Simulation summary

| Compound | Space group | Case | Method | Frequency at which the normalised accumulated lattice thermal conductivity for 100 nm crystallites reaches 50% [cm-1] | Frequency at which the normalised accumulated lattice thermal conductivity for 100 nm crystallites reaches 90% [cm-1] |
|---|---|---|---|---|---|
| CsHo2Ag3Te5 | Cmcm | at 300 K | r²SCAN+rVV10 | 24 | 63 |
| AgCuHgSiSe4 | I-4 | at 300 K | r²SCAN | 28 | 90 |